Simulation summary

r2SCAN+rVV10 gives C$_{32}$H$_{32}$N$_2$O$_4$S$_4$ (P-1, no. 2) an energy above hull of 169 meV/atom, a cohesive energy of 4.93 eV/atom and a density of 1.45 g/cm³.
r2SCAN+rVV10 gives AgHgI$_2$ (silver mercury iodide) (P-1, no. 2) an energy above hull of 6 meV/atom, a cohesive energy of 1.98 eV/atom, a density of 6.91 g/cm³ and a formation energy with spin-orbit coupling of -0.267 eV/atom.
r2SCAN+U+rVV10 predicts that CrVI$_4$ (chromium vanadium iodide) (P-1, no. 2) has an energy above hull of 9 meV/atom, a density of 5.12 g/cm³ and a formation energy with spin-orbit coupling of -0.644 eV/atom.
r2SCAN+rVV10 gives Rb$_2$SrPb$_2$S$_4$ (rubidium strontium lead sulfide) (C2/m, no. 12) an energy above hull of 40 meV/atom, a cohesive energy of 3.72 eV/atom, a density of 4.75 g/cm³ and a formation energy with spin-orbit coupling of -1.228 eV/atom.
r2SCAN+rVV10 gives LiCdCl3 (P21/m) an energy above hull of 19 meV/atom, a cohesive energy of 3.07 eV/atom and a density of 3.42 g/cm³.
r²SCAN gives F$_2$K$_9$O$_{32}$Si$_{12}$Sm$_3$ (P-1, no. 2) (remark: 4f levels left out) an energy above hull of 0.0 meV/atom and a density of 3.14 g/cm³.
r2SCAN+U predicts that Mn2FeTi3(PO4)6 (R3) has an energy above hull of 13 meV/atom and a density of 3.27 g/cm³.
r²SCAN predicts that Cu$_2$HgS$_3$SiTe (Cm, no. 8) has an energy above hull of 91 meV/atom, a cohesive energy of 3.38 eV/atom, a density of 5.66 g/cm³ and a formation energy with spin-orbit coupling of -0.377 eV/atom.
r²SCAN gives Ba$_4$NpHf$_3$O$_{12}$ (barium neptunium hafnium oxide) (Im-3m, no. 229) an energy above hull of 32 meV/atom, a cohesive energy of 6.85 eV/atom, a density of 8.23 g/cm³ and a formation energy with spin-orbit coupling of -3.570 eV/atom.
r²SCAN predicts that CaMoN$_3$ (calcium molybdenum nitride) (C2/m, no. 12) has an energy above hull of 115 meV/atom, a cohesive energy of 5.17 eV/atom and a density of 4.23 g/cm³.
r2SCAN+rVV10 predicts that C$_7$H$_{14}$INaO$_6$ (C222$_1$, no. 20) has an energy above hull of 199 meV/atom, a cohesive energy of 4.26 eV/atom, a density of 1.94 g/cm³ and a formation energy with spin-orbit coupling of -0.587 eV/atom.
r²SCAN predicts that Rb$_2$KVH$_6$ (rubidium potassium vanadium hydride) (Fm-3m, no. 225) has an energy above hull of 35 meV/atom, a cohesive energy of 2.35 eV/atom and a density of 2.62 g/cm³.